DFT results

When Fe2InO4 (C2/m) is calculated with r2SCAN+U, the density of electronic states at ε_F is 0.13 per eV per atom. When CeInPt2 (P63/mmc) is calculated with r2SCAN meta-GGA, the density of electronic states at ε_F is 1.14 per eV per atom. We ran r2SCAN meta-GGA on Ca2AuSn (Amm2) and found that its density of electronic states at ε_F is 0.35 per eV per atom. We ran r2SCAN meta-GGA on Al3LaPt (Pnma) and found that its density of electronic states at ε_F is 0.36 per eV per atom. When Fe13Pr6Zn (I4/mcm) is calculated with r2SCAN meta-GGA, the density of electronic states at ε_F is 0.89 per eV per atom. When Au4Ca3Sn4 (Immm) is calculated with r2SCAN meta-GGA, the density of electronic states at ε_F is 0.37 per eV per atom. When Co5MnTi4 (P4/mmm) is calculated with r2SCAN meta-GGA, the density of electronic states at ε_F is 0.44 per eV per atom. We ran r2SCAN meta-GGA on MoNiPt2 (Pmmn) and found that its density of electronic states at ε_F is 0.89 per eV per atom. When AuBiLa (R-3m) is calculated with r2SCAN+rVV10, the density of electronic states at ε_F is 0.26 per eV per atom. When Cu5RhY6 (Cmmm) is calculated with r2SCAN meta-GGA, the density of electronic states at ε_F is 0.65 per eV per atom. When Au4CaIn2Sr (R-3m) is calculated with r2SCAN meta-GGA, the density of electronic states at ε_F is 0.40 per eV per atom. We ran r2SCAN meta-GGA on AsInN2Ti4 (P-6m2) and found that its density of electronic states at ε_F is 0.47 per eV per atom. When AuSc2Zn3 (Fmmm) is calculated with r2SCAN meta-GGA, the density of electronic states at ε_F is 0.46 per eV per atom. We ran r2SCAN meta-GGA on Zr2Ga2Al (P4/mbm) and found that its density of electronic states at ε_F is 0.31 per eV per atom. When La5In (Cmmm) is calculated with r2SCAN meta-GGA, the density of electronic states at ε_F is 1.11 per eV per atom. When C3W2Zr2 (C2/m) is calculated with r2SCAN meta-GGA, the density of electronic states at ε_F is 0.38 per eV per atom. When Ge7Ru2Y3 (Cmmm) is calculated with r2SCAN meta-GGA, the density of electronic states at ε_F is 0.37 per eV per atom. When Ca3SrZn2 (P4mm) is calculated with r2SCAN meta-GGA, the density of electronic states at ε_F is 0.77 per eV per atom. We ran r2SCAN meta-GGA on BS4Sc5 (I4/m) and found that its density of electronic states at ε_F is 0.31 per eV per atom. When Fe2Pt (C2/m) is calculated with r2SCAN meta-GGA, the density of electronic states at ε_F is 0.66 per eV per atom. When double perovskite Ba2MgO6Re is calculated with r2SCAN meta-GGA, the density of electronic states at ε_F is 0.40 per eV per atom. When AlNdNi (P-62m) is calculated with r2SCAN meta-GGA, the density of electronic states at ε_F is 0.71 per eV per atom. We ran r2SCAN meta-GGA on AgCrPd2 (P4/mmm) and found that its density of electronic states at ε_F is 0.60 per eV per atom. We ran r2SCAN meta-GGA on CeGaNi (P-62m) and found that its density of electronic states at ε_F is 0.64 per eV per atom. When Dy2InGe2 (P4/mbm) is calculated with r2SCAN meta-GGA, the density of electronic states at ε_F is 0.44 per eV per atom. We ran r2SCAN meta-GGA on Ga3N3Nb2V4 (C2/c) and found that its density of electronic states at ε_F is 0.43 per eV per atom. We ran r2SCAN meta-GGA on BaY4Zn5 (P4/mmm) and found that its density of electronic states at ε_F is 0.83 per eV per atom. When Ca3Rh2As3 (Cmcm) is calculated with r2SCAN meta-GGA, the density of electronic states at ε_F is 0.47 per eV per atom. We ran r2SCAN meta-GGA on As5UY4 (I4/m) and found that its density of electronic states at ε_F is 0.28 per eV per atom. When CrFe (P4/nmm) is calculated with r2SCAN meta-GGA, the density of electronic states at ε_F is 0.60 per eV per atom. We ran r2SCAN meta-GGA on Y2ScZrO (P4/mmm) and found that its density of electronic states at ε_F is 0.97 per eV per atom. When UPu3P4 (Pm-3m) is calculated with r2SCAN meta-GGA, the density of electronic states at ε_F is 0.82 per eV per atom.